{"formula": "Ho", "sg": "P63/mmc", "xc": "GGA-PBE", "volume of the unit cell [Å³]": 68.84, "number of atoms in the cell": 2}
{"formula": "monoclinic Sc2In3BN6", "sg": "Cm, No. 8", "xc": "PET-OMat-S (machine-learned potential)", "volume of the unit cell (24 atoms) [Å³]": 310.6}
{"formula": "rhombohedral Al2CO", "sg": "R-3m, No. 166", "xc": "r²SCAN", "volume of the unit cell (hexagonal axes) [Å³]": 109.6, "number of atoms in the cell": 12}
{"formula": "trigonal BaMg5P4", "sg": "P-3m1, No. 164", "xc": "vdW-DF2", "volume of the unit cell (10 atoms) [Å³]": 232.3}
{"formula": "tetragonal NaAgTe", "sg": "P4/nmm, No. 129", "xc": "r²SCAN", "volume of the unit cell (6 atoms) [Å³]": 153.8}
{"formula": "Li3Dy2TmSe6", "sg": "C2/m", "xc": "r²SCAN", "volume of the unit cell [Å³]": 548.9, "number of formula units Z": 2}
{"formula": "ZrMoN2", "sg": "P3m1", "xc": "r²SCAN", "volume of the unit cell (12 atoms) [Å³]": 133.8}
{"formula": "orthorhombic CrCS", "sg": "Pmn2_1, No. 31", "xc": "GGA-PBEsol", "volume of the unit cell [Å³]": 64.50, "number of atoms in the cell": 6}